* L21 Co2TiGa: a learned potential, quasi-harmonic to first order, on a structure that the potential relaxed and DFT didn't mean linear thermal expansivity at 300 K calculated with a machine-learned force field (MLFF) 9.3 ppm/°C, mean α_L (ML potential, 300–1000 K) 10.0 ppm/°C, Grüneisen parameter γ at 300 K (MLIP) 1.62, constant-volume temperature derivative of pressure at 300 K from a machine-learned force field 4.98 MPa/K, α_a(300 K) from a machine-learned interatomic potential 9.3 ppm/°C, coefficient of thermal expansion in the b direction at 300 K calculated with a machine learning interatomic potential 9.3 ppm/°C
* A7 Sb, ε_biax = +3.6% in the (0001) plane: PET-OMat-S (machine-learned potential) lowest optical phonon frequency at Γ (imaginary shown as negative) 100.1 1/cm
* rhombohedral CdGaSbS (space group R3m, No. 160): r2SCAN+rVV10 magnetic moment 0.00 μB/atom
* monoclinic Hg2SO3F2 (space group P21/m, No. 11): r2SCAN+D4 density 5.63 g cm⁻³
* FeOCl-type HfNCl, 2D form, 2 layers thick: optB88-vdW cleaving energy 0.33 J m-2
* rhombohedral Li3AuN4 (space group R-3m, No. 166): r²SCAN magnetic moment 0.00 μB/atom
* monoclinic PtPd2CoSi4 (space group Pm, No. 6): PBEsol atomic volume 13.8 Å^3/atom
* BaSrPt (space group F-43m), (211) surface: r2SCAN+rVV10 surface energy σ 0.63 J m-2